{"compound": "orthorhombic intermetallic CaBi₂", "space_group": "Cmcm", "method": "PBEsol + SOC", "median phonon energy weighted by contribution to the resistivity at 77 K [meV]": 7.3}
{"compound": "non-crystalline SiSrON (32.4 at.% Si, 4.8 at.% Sr, 48.9 at.% O and 13.8 at.% N)", "method": "a learned potential", "density [g/cc]": 2.756, "number density [atoms/nm³]": 71.804, "mean cationic coordination number": 4.379}
{"compound": "monoclinic ordered InSe₀.₂₅S₀.₇₅", "space_group": "Cm", "system": "-1% (100) biaxial strain", "method": "HSE06+D3(BJ)", "calculated minimum direct energy gap [eV]": 1.684, "strain-induced change in total energy [meV per atom]": 1.616, "average of the two in-plane principal stresses (tension taken as positive) [GPa]": -1.008}
{"compound": "monoclinic Th(C₂O₄)₂·2H₂O", "space_group": "C2/c", "system": "(011) slab, 4 O termination above O, from the bulk band edges", "method": "r2SCAN+rVV10", "VBM depth below vacuum [eV]": 7.6}
{"compound": "tetragonal intermetallic TiPdPtCu", "space_group": "I4̄m2", "method": "r²SCAN", "N(E_F) with SOC [per eV per atom]": 0.44}
{"compound": "B4C", "space_group": "P1", "method": "r²SCAN", "E above hull [meV per atom]": 103, "E_coh per atom [eV per atom]": 6.50, "density [g/cc]": 2.45, "experiment": "B4C (R-3m): density = 2.51 g/cm³ (over 99% pure); B4C (rhombohedral, R-3m): cohesive energy = 6.36 eV per atom (atomization energy from thermochemical data at 298 K)"}
{"compound": "tetragonal intermetallic NiCu₄", "space_group": "I4/mmm", "system": "(101) slab, 5.0 Å thick layer", "method": "HISS", "calculated energy gap [eV]": 0.0, "experiment": "bulk Cu0.8Ni0.2 (alloy): band gap = 0 eV (metallic, no gap)"}
{"compound": "hexagonal barium copper silicide (BaCuSi)", "space_group": "P6₃/mmc", "method": "GGA-PBEsol", "ΔH_f [eV per atom]": -0.3}
{"compound": "Y₃Si₅/Si (001) interface, with In segregated at the interface", "method": "r²SCAN", "interfacial energy σ [J/m2]": 1.10}
{"compound": "Au2GeSe3", "space_group": "Cmc21", "method": "PET-MAD-S 1.6 (machine-learned potential)", "remark": "doubtful: it relaxed to a cell whose proportions differ from the given one's by over 8%", "frequency of the lowest Γ-point optical mode (negative values denote imaginary frequencies) [1/cm]": 32.14}
{"compound": "trigonal barium zinc copper phosphide (BaZnCu₂P₂)", "space_group": "P3̄m1", "method": "HSE", "remark": "doubtful", "calculated minimum direct energy gap [eV]": 0.646}
{"compound": "triclinic Ag₂SbTe₅", "space_group": "P1̄", "method": "r2SCAN+rVV10", "stiffness coefficient c44 [GPa]": 14.7, "stiffness coefficient c55 [GPa]": 4.4, "stiffness coefficient c66 [GPa]": 4.5, "stiffness coefficient c14 [GPa]": 0.0, "stiffness coefficient c15 [GPa]": 0.1, "stiffness coefficient c16 [GPa]": -0.1}
{"compound": "tetragonal strontium yttrium palladium oxide (SrY₂PdO₅)", "space_group": "P4/mbm", "method": "r²SCAN", "vibrational frequency with the highest IR intensity [1/cm]": 633, "highest infrared intensity among the vibrational modes [km/mol]": 1507, "total IR intensity [km/mol]": 7170, "highest polar LO phonon frequency [1/cm]": 747}
{"compound": "monoclinic hafnium zirconium tantalum nitride (Hf₂Zr₃TaN₆)", "space_group": "C2/m", "method": "r²SCAN", "product of resistivity and electron mean free path along the least favourable axis [×10⁻¹⁶ Ω m²]": 8.59}
{"compound": "triclinic calcium bismuth oxide (Ca₂Bi₁₀O₁₇)", "space_group": "P1", "method": "r2SCAN+rVV10", "E above hull [meV per atom]": 38, "E_coh per atom [eV per atom]": 4.29, "density [g/cc]": 8.38, "formation energy per atom including spin-orbit coupling [eV per atom]": -1.450}
{"compound": "hexagonal intermetallic LaMg₆Zn₄", "space_group": "P6̄m2", "method": "r²SCAN", "ΔH_f [eV per atom]": -0.2}
{"compound": "a-WNi (atomic ratio W:Ni = 80:20)", "method": "r²SCAN", "remark": "a learned potential made the glass; some cells are partly ordered", "density [g/cc]": 17.4}
{"compound": "scheelite-type RbReO₄", "system": "positive charge carriers (holes)", "method": "HSE06 + SOC", "remark": "The holes are so heavy that they may hop rather than move in bands, which the calculation assumes", "peak thermoelectric power factor per relaxation time at 300 K [×10¹⁰ W/(m K² s)]": 10, "peak thermoelectric power factor per relaxation time at 600 K [×10¹⁰ W/(m K² s)]": 11, "peak thermoelectric power factor per relaxation time at 900 K [×10¹⁰ W/(m K² s)]": 10}
{"compound": "rhombohedral As (0001)/trigonal CdAs₂O₆ (101̄1)", "method": "r2SCAN+rVV10", "closest atomic contact across the interface [Å]": 2.76, "potential step due to the interface dipole [eV]": -1.20}
{"compound": "hexagonal LaCu₂ (101̄1) on top of monoclinic La₂Si₂O₇ (001)", "method": "r2SCAN+rVV10 with HSE06 band edges", "remark": "this method failed a lab check: a barrier's change between two metals on one substrate", "electron injection barrier [eV]": 2.39, "hole injection barrier [eV]": 4.56}
{"compound": "rhombohedral sodium yttrium molybdenum oxide (Na₄Y₃MoO₈)", "space_group": "R3̄m", "method": "r2SCAN+U", "Θ_CW [K]": -13}
{"compound": "orthorhombic Sr₂BN₂H", "space_group": "Pnma", "method": "r2SCAN + SOC", "hole-band spin splitting [meV]": 0.00, "coefficient α of the SOC-induced valence-band spin splitting [eV Å]": 0.00, "spin splitting Δ_CB [meV]": 0.00, "conduction-band spin-splitting coefficient α [eV Å]": 0.00}
{"compound": "K2MnHf2Te6", "space_group": "C2/m", "method": "r2SCAN+rVV10 shifted to the HSE06 gap", "calculated onset–gap separation (E_onset − E_gap) [eV]": 0.29, "optical absorption edge at 10 μm⁻¹ (direct transitions only) [eV]": 1.68, "linear absorption coefficient (direct transitions, 589 nm) [per μm]": 20, "limiting efficiency of a 0.5-micrometre-thick solar cell based on the direct absorption spectrum [%]": 26.4}
{"compound": "AuGa", "space_group": "Pnma", "method": "r²SCAN", "upper limit of the phonon spectrum [1/cm]": 198, "mean phonon frequency [1/cm]": 110, "Debye temperature from the first moment of the phonon density of states [K]": 211, "largest frequency gap in the phonon band structure [1/cm]": 0, "zero-point energy correction [meV per atom]": 20.4, "heat capacity per unit mass at constant volume and 298 K [kJ/(kg K)]": 0.182}